Simulation summary

r2SCAN predicts that monoclinic Rb2ReO4 (rubidium rhenium oxide) [C2/m, #12] has an unsigned on-site spin magnetic moment (Re, w/ SOC) of 0.28 μ_B. r2SCAN predicts that tetragonal Hf-Co-Sn compound HfCo4Sn6 [I-42m, #121] has an unsigned on-site spin magnetic moment (Co, w/ SOC) of 0.24 μ_B and a net spin magnetisation including spin-orbit coupling of 0.78 μB per formula unit. r2SCAN gives orthorhombic ordered Zr1.5Ti0.5Bi [Immm, #71] an unsigned on-site spin magnetic moment (Ti, w/ SOC) of 0.97 μ_B. r2SCAN predicts that monoclinic MgAm2B2O6 [C2/m, #12] has an unsigned on-site spin magnetic moment (Am, w/ SOC) of 6.15 μ_B and a net spin magnetisation including spin-orbit coupling of 13.73 μB per formula unit. r2SCAN+rVV10 predicts that monoclinic Rb2NaUTe4 (rubidium sodium uranium telluride) [P2/m, #10] has an unsigned on-site spin magnetic moment (U, w/ SOC) of 1.55 μ_B. r2SCAN predicts that tetragonal Mn-Pd-Pt compound MnPd12Pt3 [P4/mmm, #123] has an unsigned on-site spin magnetic moment (Mn, w/ SOC) of 4.19 μ_B, an unsigned on-site spin magnetic moment (Pt, w/ SOC) of 0.19 μ_B and a net spin magnetisation including spin-orbit coupling of 7.51 μB per formula unit. r2SCAN gives cubic W-Cr-Pt compound WCr4Pt [F-43m, #216] an unsigned on-site spin magnetic moment (Cr, w/ SOC) of 0.67 μ_B. r2SCAN predicts that RuIrF6 [R-3] has an unsigned on-site spin magnetic moment (Ru, w/ SOC) of 0.61 μ_B and a net spin magnetisation including spin-orbit coupling of 0.98 μB per formula unit. r2SCAN+rVV10 predicts that CH4O7P2Pu [P-1] has an unsigned on-site spin magnetic moment (Pu, w/ SOC) of 3.38 μ_B and a net spin magnetisation including spin-orbit coupling of 3.84 μB per formula unit. r2SCAN gives orthorhombic Hf-Cr-Al compound HfCrAl [Amm2, #38] an unsigned on-site spin magnetic moment (Hf, w/ SOC) of 0.24 μ_B and a net spin magnetisation including spin-orbit coupling of 1.16 μB per formula unit. r2SCAN+U gives orthorhombic UMoO5 (uranium molybdenum oxide) [Pcca, #54] an unsigned on-site spin magnetic moment (U, w/ SOC) of 0.82 μ_B and an unsigned on-site spin magnetic moment (Mo, w/ SOC) of 0.40 μ_B. r2SCAN gives monoclinic K4AmF10 (potassium americium fluoride) [C2/m, #12] an unsigned on-site spin magnetic moment (Am, w/ SOC) of 3.58 μ_B. r2SCAN+rVV10 predicts that orthorhombic CoSeI [Pmmn, #59] has an unsigned on-site spin magnetic moment (Co, w/ SOC) of 0.22 μ_B and a net spin magnetisation including spin-orbit coupling of 0.08 μB per formula unit. r2SCAN+U predicts that monoclinic Tl2Cu3CrF12 (thallium copper chromium fluoride) [C2/m, #12] has an unsigned on-site spin magnetic moment (Cr, w/ SOC) of 2.33 μ_B and a net spin magnetisation including spin-orbit coupling of 1.00 μB per formula unit. r2SCAN predicts that NiRuRhIr [R3m] has an unsigned on-site spin magnetic moment (Ni, w/ SOC) of 0.65 μ_B and an unsigned on-site spin magnetic moment (Rh, w/ SOC) of 0.20 μ_B. r2SCAN gives monoclinic Pb2AuNpO8 (lead gold neptunium oxide) [C2/m, #12] an unsigned on-site spin magnetic moment (Np, w/ SOC) of 0.83 μ_B and a net spin magnetisation including spin-orbit coupling of 0.99 μB per formula unit.